{"compound": "TaRu2Fe", "space_group": "Fm-3m", "method": "r²SCAN", "volume of the unit cell (16 atoms) [Å³]": 232.9}
{"compound": "La3Mg3Ru2", "space_group": "C2/m", "method": "r²SCAN", "volume of the unit cell [Å³]": 412.3, "number of atoms in the cell": 16, "volume per atom [Å³]": 25.77}
{"compound": "Ru2Sb3As", "space_group": "Pm", "method": "r²SCAN", "volume of the unit cell [Å³]": 122.2, "number of formula units Z": 1}
{"compound": "CdSi2As2", "space_group": "I41/amd", "method": "r²SCAN", "volume of the unit cell (20 atoms) [Å³]": 466.8}
{"compound": "GeSiO4", "space_group": "F-43m", "method": "SCAN", "volume of the unit cell [Å³]": 455.7, "number of atoms in the cell": 24}
{"compound": "Pt8Pd", "space_group": "I4/mmm", "method": "EAM (force field)", "volume of the unit cell [Å³]": 269.9, "number of formula units Z": 2, "volume per atom [Å³]": 14.99}
{"compound": "Ca7Mg16BeF48", "space_group": "Cm", "method": "r²SCAN0", "volume of the unit cell (Z = 2) [Å³]": 1836}
{"compound": "MgTiCuIn", "space_group": "P4mm", "method": "PET-OMat-S (machine-learned potential)", "volume of the unit cell (4 atoms) [Å³]": 71.49}
{"compound": "Fr2PoO3", "space_group": "Pnma", "method": "r²SCAN", "volume of the unit cell (Z = 4) [Å³]": 711.1, "volume per atom [Å³]": 29.63}
{"compound": "MnPd4", "space_group": "I4/m", "method": "r²SCAN", "volume of the unit cell (Z = 2) [Å³]": 149.0}
{"compound": "Ti4PtNiAl6", "space_group": "Imm2", "method": "MACE-MPA-0 (machine-learned potential)", "volume of the unit cell (24 atoms) [Å³]": 364.8, "volume per atom [Å³]": 15.20}
{"compound": "TaNi3", "space_group": "Pmmn", "method": "PET-OMat-S (machine-learned potential)", "volume of the unit cell (Z = 2) [Å³]": 98.26}
{"compound": "VN2O7", "space_group": "P-1", "method": "r²SCAN+U+rVV10", "volume of the unit cell (Z = 6) [Å³]": 885.0}
{"compound": "B4NAs3", "space_group": "R3m", "method": "GFN1-xTB (tight binding)", "volume of the unit cell (hexagonal axes) [Å³]": 274.6, "number of atoms in the cell": 24, "volume per atom [Å³]": 11.44}
{"compound": "Sr2PbO4", "space_group": "P21/m", "method": "revPBE0", "volume of the unit cell [Å³]": 270.5, "number of atoms in the cell": 14, "volume per atom [Å³]": 19.32}
{"compound": "RhNiAl", "space_group": "Fmmm", "method": "SevenNet-l3i5 (machine-learned potential)", "volume of the unit cell [Å³]": 371.9, "number of atoms in the cell": 24, "volume per atom [Å³]": 15.50}